{"formula": "AgCd2Y3", "sg": "P4/mmm", "xc": "HSE", "E_form [eV/atom]": -0.39}
{"formula": "TiFe2Ir", "sg": "P4/mmm", "xc": "r²SCAN", "E_form [eV/atom]": -0.37}
{"formula": "Au3AgMg2Y3", "sg": "Amm2", "xc": "r²SCAN", "E_form [eV/atom]": -0.72}
{"formula": "Sc2Zr4Ga3N3", "sg": "C2/c", "xc": "r²SCAN", "E_form [eV/atom]": -1.31}
{"formula": "C15H10BrClO2S", "sg": "P-1", "xc": "r2SCAN+rVV10", "E_form [eV/atom]": -0.07}
{"formula": "Pd3TlH", "sg": "Pm-3m", "xc": "r²SCAN", "E_form [eV/atom]": -0.28}
{"formula": "ZnCo2Zr8", "sg": "C2/m", "xc": "r²SCAN", "E_form [eV/atom]": -0.10}
{"formula": "La8GeAs5", "sg": "I-4", "xc": "r2SCAN+rVV10", "E_form [eV/atom]": -1.46}
{"formula": "sodium hexafluoroarsenate", "sg": "R-3", "xc": "r2SCAN+rVV10", "E_form [eV/atom]": -2.62}
{"formula": "AlPt6U", "sg": "Cmmm", "xc": "r²SCAN", "E_form [eV/atom]": -0.76}
{"formula": "Ga3Ni3Co3ZrHf2", "sg": "Imm2", "xc": "r²SCAN", "remark": "doubtful", "E_form [eV/atom]": -0.52}
{"formula": "Pd23Pt6Sb", "sg": "I4/mmm", "xc": "r²SCAN", "E_form [eV/atom]": 0.00}